Calculated properties

At the PET-OMAD-S (machine-learned potential) level, GaAl4P4Bi (R3m) shows a VRH shear modulus G of 32.29 GPa, a polycrystalline Young's modulus (Hill) of 84.11 GPa, a c11 of 117.0 GPa, a c12 of 53.45 GPa, a c13 of 40.28 GPa and a c33 of 136.5 GPa. According to DFT-HSE06, Cl on O's site in Sc2WO6 (P42/mnm) (site 4f at 0.29 0.29 0) (remark: further charges may be stable) has a donor level (1+/0) above Ev of 3.34 eV and a donor level (1+/0) below Ec of 0.59 eV.